{"formula": "rhombohedral Tl3SbO3", "sg": "#160", "xc": "HSE06 with spin-orbit coupling", "conduction-band-edge spin splitting calculated with HSE06 [meV]": 64, "Eg (HSE06+SOC) [eV]": 1.73, "HSE06 share of the spin texture along one axis near the VBM [%]": 93, "valence-band-edge spin splitting calculated with HSE06 [meV]": 3, "CBM Rashba splitting coefficient calculated with HSE06 [eV Å]": 0.21, "αR (VBM, HSE06) [eV Å]": 0.06}